Computed values

α-AgCuPO4; DFT (r2SCAN); highest phonon frequency: 1097 cm-1; mean phonon frequency: 408 cm-1; Debye temperature of the mean phonon frequency: 782 K; widest phonon gap: 248 cm-1; zero point energy: 75.8 meV/atom; isochoric specific heat at 298 K: 0.470 J/(g K)
ZrNiIrZn in I-4m2; DFT (r2SCAN); interband ε2 (3 eV): 18; interband ε2 (5 eV): 14
a-Al2O3-MgO (molar ratio 61.3:38.7); r2SCAN+rVV10 (remark: a learned potential made the glass); harmonic heat capacity (100 K): 0.240 J/(g K); harmonic heat capacity (150 K): 0.421 J/(g K); harmonic heat capacity (200 K): 0.579 J/(g K); harmonic heat capacity (250 K): 0.708 J/(g K); harmonic heat capacity (300 K): 0.808 J/(g K); harmonic heat capacity (400 K): 0.947 J/(g K)
Nb2(PO4)3 in C2/c; DFT (r2SCAN); electrons per atom (filled shells, Nb 4d): 2.5; band centre from the Fermi level (filled shells, Nb 4d): -6.73 eV; electrons per atom (filled shells, P 3p): 1.0; band centre from the Fermi level (filled shells, P 3p): -8.67 eV; electrons per atom (filled shells, O 2p): 4.8; band centre from the Fermi level (filled shells, O 2p): -6.31 eV
AgPdTeO6 in P-31c; DFT (r2SCAN); net moment: 0.11 μB/atom
Cu2Zn6Al in C2/m; DFT (r2SCAN); volume: 13.6 Å³/atom
K4RhSbCl12 in P4/mmm; r2SCAN+rVV10; field gradient Vzz (Sb): 1.25 ×10²¹ V/m²; field gradient's asymmetry (Sb): 0.00; quadrupole coupling size (Sb): 16.5 MHz; highest NQR line (Sb): 4.94 MHz
AgAuS in P21/m; SevenNet-l3i5+D3(BJ) (machine-learned potential); lowest optical phonon at the zone centre (negative if imaginary): 21.67 cm⁻¹
Ra2GdAmO6 in Fm-3m; DFT (r2SCAN); distance to the next valence band of its spin: 0.05 eV
HfLi2Au2Hg in Cm; DFT (PBEsol); density of states within about 0.4 eV of the Fermi level: 0.380 states/eV per atom; shear modulus (Hill average): 24.79 GPa; Young's modulus (Hill average): 66.53 GPa; highest zone-centre vibration of the computed cell: 396.2 cm⁻¹; Poisson's ratio (Hill average): 0.342; longitudinal speed of sound in a polycrystal: 2.865 km/s
BaPdCuSi in R3m; DFT (r2SCAN); plasma frequency: 5.03 eV; rms Fermi velocity: 7.43 ×10⁵ m/s; resistivity times mean free path: 16.0 ×10⁻¹⁶ Ω m²; lowest plasma frequency: 1.34 eV; highest plasma frequency: 6.08 eV; resistivity times mean free path along best axis: 11.1 ×10⁻¹⁶ Ω m²
Sr11LaFe6Mo6O36 in P1; r2SCAN+U; mean Bader charge (Sr): 1.63 e; mean Bader charge (La): 2.16 e; mean Bader charge (Fe): 1.91 e; mean Bader charge (Mo): 2.59 e; mean Bader charge (O): -1.31 e
(331) C15 GdCo2 surface; DFT (r2SCAN); work function: 3.17 eV
K2PaF6 in P-62m; DFT (r2SCAN); energy of formation: -3.73 eV/atom
Na2UF8 in I4/mmm, positive charge carriers (holes); r2SCAN+SOC (remark: The holes are so heavy that they may hop rather than move in bands, which the calculation assumes); Seebeck coefficient at 300 K (doping 1e+18 per cm³): 699 μV/K; Seebeck coefficient at 300 K (doping 1e+19 per cm³): 501 μV/K; Seebeck coefficient at 300 K (doping 1e+20 per cm³): 306 μV/K; Seebeck coefficient at 300 K (doping 1e+21 per cm³): 135 μV/K
NbS2 in R-3m, biaxially strained by +1.2% in the (0001) plane; r2SCAN+D3(BJ); lattice constant a: 3.411 Å; lattice constant c: 18.04 Å; density: 4.304 g/cm³; mean distance to the nearest neighbour: 2.480 Å; shortest distance from S to its first shell of neighbours: 2.480 Å; longest distance from S to its first shell of neighbours: 2.480 Å; vs experimental value: unstrained NbS2 (phase not stated): density 4.6 g/cm³